{"compound": "half-Heusler MnPtSn", "space_group": "F-43m", "method": "HSE03", "volume of the unit cell [Å³]": 244.4, "number of atoms in the cell": 12}
{"compound": "Ag3BiS2Te2", "space_group": "C2", "method": "r²SCAN", "volume of the unit cell [Å³]": 465.8, "number of formula units Z": 2}
{"compound": "naquite (iron monosilicide)", "method": "GGA-PBE", "volume of the unit cell [Å³]": 87.99, "number of atoms in the cell": 8, "volume per atom [Å³]": 11.00}
{"compound": "Li3Mo3O8", "space_group": "R3m", "method": "r²SCAN", "volume of the unit cell (hexagonal axes) [Å³]": 441.0, "number of formula units Z": 3}
{"compound": "BaRhO6I", "space_group": "P312", "method": "SevenNet-l3i5 (machine-learned potential)", "volume of the unit cell (Z = 1) [Å³]": 142.8}
{"compound": "Ta2NbW5", "space_group": "P-4m2", "method": "GGA-PBEsol", "volume of the unit cell [Å³]": 130.0, "number of formula units Z": 1}
{"compound": "In7NAs6", "space_group": "R3", "method": "r2SCAN+D3(BJ)-ATM", "volume of the unit cell (hexagonal axes, 42 atoms) [Å³]": 1086}
{"compound": "As4Se2S3", "space_group": "C2/c", "method": "r2SCAN+D3(BJ)", "volume of the unit cell (Z = 4) [Å³]": 920.4, "volume per atom [Å³]": 25.57}
{"compound": "SrPdFeGe2", "space_group": "F222", "method": "r²SCAN", "remark": "doubtful", "volume of the unit cell [Å³]": 387.0, "number of formula units Z": 4}
{"compound": "CoAuIn", "space_group": "Imma", "method": "BLYP", "volume of the unit cell [Å³]": 237.8, "number of formula units Z": 4, "volume per atom [Å³]": 19.82}
{"compound": "Mg3Ga12Al", "space_group": "P4/mmm", "method": "r²SCAN", "volume of the unit cell [Å³]": 282.2, "number of formula units Z": 1}
{"compound": "Cd2Be3S4Te", "space_group": "R3m", "method": "PET-OMat-S (machine-learned potential)", "volume of the unit cell (hexagonal axes) [Å³]": 601.9, "number of formula units Z": 3}
{"compound": "LiHf2AsS3", "space_group": "P-1", "method": "r²SCAN", "volume of the unit cell (14 atoms) [Å³]": 299.2, "volume per atom [Å³]": 21.37}
{"compound": "VCo6Ge6", "space_group": "P6/mmm", "method": "r²SCAN", "volume of the unit cell [Å³]": 166.3, "number of formula units Z": 1}
{"compound": "Cu3SiO4", "space_group": "Cccm", "method": "r2SCAN+U", "volume of the unit cell (32 atoms) [Å³]": 402.6}
{"compound": "aluminum nitride", "space_group": "P63/mmc", "method": "r2SCAN+rVV10", "volume of the unit cell (4 atoms) [Å³]": 61.05, "volume per atom [Å³]": 15.26}